First-principles data

r²SCAN run on Yb(SeO3)Cl (Pnma), temp. 300 K finished: phonon frequency below which 50% of the heat is carried for a grain size of 100 nm = 46 1/cm, phonon frequency below which 90% of the heat is carried for a grain size of 100 nm = 165 1/cm
r²SCAN run on π-ErBO3, temp. 600 K finished: phonon frequency below which 50% of the heat is carried for a grain size of 100 nm = 68 1/cm, phonon frequency below which 90% of the heat is carried for a grain size of 100 nm = 394 1/cm
r²SCAN run on KNdW2O8 (C2/m), temp. 300 K finished: phonon frequency below which 50% of the heat is carried for a grain size of 100 nm = 53 1/cm, phonon frequency below which 90% of the heat is carried for a grain size of 100 nm = 243 1/cm
r²SCAN run on Ba3SrRu2O9 (P-3m1), at 300 K finished: phonon frequency below which 50% of the heat is carried for a grain size of 100 nm = 72 1/cm, phonon frequency below which 90% of the heat is carried for a grain size of 100 nm = 300 1/cm
r²SCAN+U run on CoAuO2 (R-3m), temp. 300 K finished: phonon frequency below which 50% of the heat is carried for a grain size of 100 nm = 190 1/cm, phonon frequency below which 90% of the heat is carried for a grain size of 100 nm = 332 1/cm
r²SCAN run on ScTiSbO6 (P-31c), temp. 300 K finished: phonon frequency below which 50% of the heat is carried for a grain size of 100 nm = 93 1/cm, phonon frequency below which 90% of the heat is carried for a grain size of 100 nm = 272 1/cm
r²SCAN+rVV10 run on ZnS2O6F2 (P-3), temp. 300 K finished: phonon frequency below which 50% of the heat is carried for a grain size of 100 nm = 57 1/cm, phonon frequency below which 90% of the heat is carried for a grain size of 100 nm = 154 1/cm
r²SCAN+U run on Ba2MnHfO6 (Fm-3m), temp. 600 K finished: phonon frequency below which 50% of the heat is carried for a grain size of 100 nm = 90 1/cm, phonon frequency below which 90% of the heat is carried for a grain size of 100 nm = 329 1/cm
r²SCAN run on CaAsP2 (P-1), temp. 600 K finished: phonon frequency below which 50% of the heat is carried for a grain size of 100 nm = 65 1/cm, phonon frequency below which 90% of the heat is carried for a grain size of 100 nm = 149 1/cm
r²SCAN run on Ca2PtRhO6 (C2/m), temp. 300 K finished: phonon frequency below which 50% of the heat is carried for a grain size of 100 nm = 131 1/cm, phonon frequency below which 90% of the heat is carried for a grain size of 100 nm = 306 1/cm
r²SCAN+rVV10 run on MgGaAlTe2Se2 (P1), at 600 K finished: phonon frequency below which 50% of the heat is carried for a grain size of 100 nm = 42 1/cm, phonon frequency below which 90% of the heat is carried for a grain size of 100 nm = 87 1/cm
r²SCAN run on Li2GaAlSe4 (I-4), temp. 600 K finished: phonon frequency below which 50% of the heat is carried for a grain size of 100 nm = 50 1/cm, phonon frequency below which 90% of the heat is carried for a grain size of 100 nm = 106 1/cm